Computed values

Calculations on BiAg2IO6 (space group P-1) with r2SCAN+rVV10 yield a computed electronic band gap of 0.95 eV.
With HSE, we obtain for GaAuI4 (space group I-4) (with the lattice vectors of AgGaI4) a computed electronic band gap of 2.92 eV.
With r²SCAN, we obtain for InPt2Mg4Si (space group P-6m2) a computed electronic band gap of 0.00 eV.
Calculations on C22H26Br2N2O2 (space group P-1) with HSE yield a computed electronic band gap of 3.65 eV.
Calculations on AlInO2 (space group Fd-3m) with r²SCAN yield a computed electronic band gap of 2.43 eV.
With HISS, we obtain for the ZnCdS2(010) surface (space group Cm) (slab thickness = 9.8 Å) a computed electronic band gap of 3.39 eV.
Calculations on BaTe2O6 (space group Cmcm) (start: r²SCAN) with GW (G0W0 from r2SCAN) yield a computed electronic band gap of 4.10 eV.
With MS0, we obtain for rhombohedral perovskite potassium niobate (biaxially strained by +0.8% in the (11-20) plane) a computed electronic band gap of 3.08 eV.
With HSE, we obtain for Ru2Ba5O9Cl2 (space group P6_3/mmc) a computed electronic band gap of 2.82 eV.
Measurements on SiO2 (phase not stated) find a band gap of 9.0 eV (indirect). Calculations on orthorhombic tridymite (silica) (space group C222_1) with HSE yield a computed electronic band gap of 7.38 eV.
With DD-r2SCANH with spin-orbit coupling, we obtain for Be4ZnTe5 (space group I-4) a computed electronic band gap of 2.81 eV.
With rev-vdW-DF2, we obtain for SnHfS4 (space group C2/m) a computed electronic band gap of 0.00 eV.
Calculations on NiTlFrF6 (space group Imma) with HSE yield a computed electronic band gap of 3.09 eV.
With LDA (VWN), we obtain for vanadium monoselenide (space group P6_3/mmc) (remark: not the ground state) a computed electronic band gap of 0.00 eV.
With r²SCAN, we obtain for Pt2NiP6 (space group Pbca) a computed electronic band gap of 0.18 eV.
With r²SCAN, we obtain for the TaY4N5(110) surface (space group I4) (slab thickness = 5.3 Å) a computed electronic band gap of 0.00 eV.